Calculated properties

ZnTiCTe [R3m] | r2SCAN meta-GGA | unit cell volume (hexagonal axes, 12 atoms): 236.2 Å³
CdAs2 [I4_122] | PET-MAD-S 1.6 (machine-learned potential) | cell volume: 306.8 Å³ | number of atoms in the cell: 12
AuCuTi [I4mm] | MACE-MPA-0 (machine-learned potential) | volume of the unit cell: 91.78 Å³ | number of formula units Z: 2
Ra2YO3Cl [P4/nmm] | r2SCAN meta-GGA | unit-cell volume: 303.0 Å³ | number of formula units Z: 2
CoCeSb2 [P4/nmm] | PET-OMat-S (machine-learned potential) | cell volume (Z = 2): 182.6 Å³ | volume per atom: 22.83 Å³
BaSeO3 [P21/m] | HSE06 hybrid DFT | unit-cell volume: 176.8 Å³ | number of atoms in the cell: 10
Ge24PN31 [R3m] | r2SCANh | unit-cell volume (hexagonal axes): 1687 Å³ | number of atoms in the cell: 168
Sr2TeI2 [P-3m1] | DFT-LDA | unit cell volume: 195.0 Å³ | number of atoms in the cell: 5 | volume per atom: 39.01 Å³
Pt2Zr [I4/mmm] | BLYP | volume of the unit cell (6 atoms): 112.7 Å³
beta-MoSi2 [P6_222] | BLYP | volume of the unit cell (Z = 3): 128.9 Å³
InSe [I4/mcm] | MACE-MPA-0 (machine-learned potential) | cell volume: 468.9 Å³ | number of atoms in the cell: 16 | volume per atom: 29.30 Å³
Al3CuCa2 [P6_3/mmc] | r2SCAN meta-GGA | unit cell volume: 239.2 Å³ | number of formula units Z: 2
anti-Ruddlesden–Popper Bi2Ca4O | DFT (PBEsol) | cell volume V: 361.2 Å³ | number of atoms in the cell: 14
HgAg3 [Pm-3m] | SevenNet-0 (machine-learned potential) | unit cell volume: 76.30 Å³ | number of formula units Z: 1
MnK3Cl5 [I4/mcm] | r2SCAN+rVV10 | cell volume: 975.0 Å³ | number of atoms in the cell: 36 | volume per atom: 27.08 Å³
Ga2In2Sc3N7 [R3m] | MACE-MPA-0 (machine-learned potential) | unit cell volume (hexagonal axes, 42 atoms): 477.7 Å³
CuInBr4 [I-4] | optB88-vdW (remark: doubtful: it relaxed to a cell whose proportions differ from the given one's by over 8%) | cell volume V: 364.8 Å³ | number of formula units Z: 2 | volume per atom: 30.40 Å³
NaSO4 [P-1] | r2SCAN meta-GGA | conventional cell volume: 151.0 Å³ | number of formula units Z: 2
Ni4PdCr [F-43m] | DFT (PBEsol) (remark: not the ground state) | conventional cell volume (24 atoms): 277.1 Å³ | volume per atom: 11.54 Å³
CuCa2B [R3m] | r2SCAN meta-GGA | volume of the unit cell (hexagonal axes, Z = 3): 277.6 Å³
CrBa2TeO6 [Fm-3m] | SevenNet-l3i5 (machine-learned potential) | conventional cell volume (Z = 4): 562.0 Å³ | volume per atom: 14.05 Å³
AgBO2 [C2/c] | r2SCAN+D3(BJ) | conventional cell volume: 191.6 Å³ | number of formula units Z: 4
VAlTe2O8 [P2_1/c] | BLYP | unit-cell volume (Z = 4): 720.0 Å³
Al3Ni4Pt2Ge3 [I4/mmm] | AM05 | volume of the unit cell (24 atoms): 309.3 Å³ | volume per atom: 12.89 Å³
YNi2O4 [I41/a] | r2SCAN meta-GGA | conventional cell volume: 293.4 Å³ | number of atoms in the cell: 28 | volume per atom: 10.48 Å³
CdB2TiO6 [R-3] | DFT (PBEsol) | volume of the unit cell (hexagonal axes, 30 atoms): 302.0 Å³
quartz-type AlAsO4 | PET-OMat-S+D3(BJ) (machine-learned potential) | unit-cell volume (18 atoms): 247.9 Å³
W7Ge2 [I4/mmm] | r2SCAN meta-GGA | volume of the unit cell: 280.4 Å³ | number of atoms in the cell: 18
Sc3PS2 [Immm] | SevenNet-l3i5 (machine-learned potential) | unit-cell volume (12 atoms): 219.3 Å³
ordered Sn0.125Si0.375Ge0.5 [P3m1] | PET-OMat-S (machine-learned potential) | conventional cell volume (8 atoms): 190.6 Å³
ordered Al0.25Ga0.75N [P-43m] | CHGNet 0.3.0 (machine-learned potential) | cell volume V (8 atoms): 91.31 Å³ | volume per atom: 11.41 Å³
Pd [Fm-3m] | DFT (PBE) | unit-cell volume: 61.44 Å³ | number of atoms in the cell: 4